DFT results

compound, symmetry, system, method, remark, result
LaPt5, P6/mmm, -, "phonons alone in r2SCAN, at 300 K", -, electronic mean free path ℓ at T = 300 K calculated with r²SCAN 5.1 nm
Sc4Rh5Ga, P4/mmm, -, r2SCAN, -, principal component of the electric field gradient at the gallium site -3.51 ×10²¹ V/m²; asymmetry parameter of the electric field gradient at Ga 0.00; abs(CQ) for Ga 14.5 MHz; highest ν_NQR(Ga) 7.25 MHz
rhombohedral CaOsF₆ (calcium osmium fluoride), R3̄, -, r2SCAN shifted to the HSE06 gap, -, theoretical onset energy in excess of the band gap Eg 0.05 eV; lowest photon energy with direct absorption coefficient α_dir ≥ 10 μm⁻¹ 6.99 eV; direct contribution to the absorption coefficient at 589 nm 0.00 per μm; limiting efficiency of a 0.5-micrometre-thick solar cell based on the direct absorption spectrum 3.0 %
orthorhombic CsHgScTe₃ (cesium mercury scandium telluride), Cmcm, -, r2SCAN+rVV10, -, average partial charge on cesium by Bader partitioning 0.78 e; average partial charge on mercury by Bader partitioning 0.02 e; average partial charge on scandium by Bader partitioning 1.72 e; average partial charge on tellurium by Bader partitioning -0.84 e
Ge2Sb2Se5, P-3m1, -, r2SCAN+rVV10, -, density of states at the Fermi energy including spin-orbit interaction 0.07 per eV per atom
rhombohedral CaBiO₃ (calcium bismuth oxide), R3, "(101̄7) facet, outermost layer Bi, subsurface O, from the bulk band edges", HSE06, -, surface ionisation energy 5.01 eV
chalcopyrite silver aluminum telluride, -, substitutional Si on the Al site, DD-RSH-CAM, further charges may be stable, ε(+/−) − Ev 1.60 eV; Ec − ε(+/−) 0.89 eV
orthorhombic B₃N₃H₃Br₃, Pnma, -, r2SCAN+rVV10, -, specific heat at constant volume at 298 K 0.499 J g⁻¹ K⁻¹
cubic Fr₂ZrBr₆ (francium zirconium bromide), Fm3̄m, -, r2SCAN+rVV10 shifted to the HSE06 gap, -, long-wavelength index of refraction 1.92; electronic contribution to the dielectric constant 3.67; n(589 nm) 1.98; Abbe value 19; lowest photon energy with direct absorption coefficient α_dir ≥ 1 μm⁻¹ 4.05 eV; theoretical onset energy in excess of the band gap Eg 0.15 eV
rhombohedral SrMn(SeO₄)₂, R3̄, -, r2SCAN+U, -, abs(CQ) for Mn 8.39 MHz; highest ν_NQR(Mn) 2.52 MHz; principal component of the electric field gradient at the selenium site -1.20 ×10²¹ V/m²; asymmetry parameter of the electric field gradient at Se 0.00
tetragonal AgBeCl₄ (silver beryllium chloride), I4̄, -, r2SCAN+rVV10, -, net spin moment 0.00 Bohr magnetons per atom
rhombohedral Fe₃Co₂ intermetallic, R3̄m, -, r2SCAN + spin-orbit coupling, -, Co orbital moment for magnetization along the c axis 0.063 μ_B; orbital magnetic moment of cobalt with spins along the a axis 0.064 μ_B